Calculated properties

According to MACE-MPA-0 (machine-learned potential), hexagonal PbZnSSe in P6_3mc has a unit cell volume (Z = 2) of 233.7 Å³. According to PBE, hexagonal Nb3C2N in P6_322 has a unit cell volume (Z = 2) of 133.9 Å³. According to r2SCAN, tetragonal Zr6PdZn in I4/mmm has a unit cell volume of 334.4 Å³ and a number of formula units Z of 2. At the r2SCAN+U level, cubic Cu6SnO8 in Fm-3m shows a unit cell volume (Z = 4) of 770.4 Å³. At the rev-vdW-DF2 level, ZrTe in P-6m2 shows a unit cell volume (Z = 1) of 47.85 Å³. According to r2SCAN+D3(BJ), orthorhombic AlB3N3P in Pmm2 has a unit cell volume of 91.37 Å³, a number of formula units Z of 1 and a volume per atom of 11.42 Å³. At the HSE06 level, BaTe2 in I4/mcm shows a unit cell volume (Z = 4) of 469.0 Å³ and a volume per atom of 39.08 Å³. At the WC level, tetragonal TaRu in P4/mmm shows a unit cell volume (Z = 1) of 31.23 Å³. At the r2SCAN level, layered perovskite Sr2RuO4 in I4/mmm shows a unit cell volume (Z = 2) of 192.1 Å³. According to PBEsol, cubic Ca2ScSbO6 in Fm-3m has a unit cell volume (40 atoms) of 506.9 Å³. According to HSE06, Ca3YAlGeTe2O14 in C2/m has a unit cell volume (44 atoms) of 511.7 Å³. According to r2SCAN, cubic MnPdZnAl in F-43m has a unit cell volume of 229.9 Å³ and a number of formula units Z of 4. According to WC, trigonal In6PBi4Sb in P3m1 has a unit cell volume of 417.9 Å³ and a number of formula units Z of 1. At the optB88-vdW level, RuPdSb in F-43m shows a unit cell volume (Z = 4) of 233.5 Å³ and a volume per atom of 19.46 Å³. At the rev-vdW-DF2 level, orthorhombic BP in Fmm2 shows a unit cell volume (Z = 4) of 131.1 Å³. According to MACE-MPA-0 (machine-learned potential), Cs2AuBiI6 in P4/mmm has a unit cell volume of 472.5 Å³ and a number of formula units Z of 1. According to LDA, WC in F-43m has a unit cell volume (Z = 4) of 100.3 Å³. At the r2SCAN level, cubic ReCl6 in Fm-3m shows a unit cell volume (Z = 4) of 900.8 Å³. At the r2SCAN level, rhombohedral TaIr3 in R-3m shows a unit cell volume (hexagonal axes, 36 atoms) of 533.3 Å³ and a volume per atom of 14.81 Å³. According to r2SCAN+U, monoclinic Fe4OF7 in P2_1 has a unit cell volume of 286.6 Å³ and a number of atoms in the cell of 24. At the rVV10 level, orthorhombic C4H6I2N2Zn in Cmcm shows a unit cell volume of 1005 Å³ and a number of atoms in the cell of 60. At the HSE06 level, orthorhombic Ta4MoW in Cmmm shows a unit cell volume of 206.0 Å³, a number of formula units Z of 2 and a volume per atom of 17.17 Å³. At the MEAM (force field) level, orthorhombic NiCu3 in Pmmm shows a unit cell volume (4 atoms) of 46.28 Å³. According to PBE, GdMg8Ru in P4/mmm has a unit cell volume of 449.2 Å³ and a number of formula units Z of 2.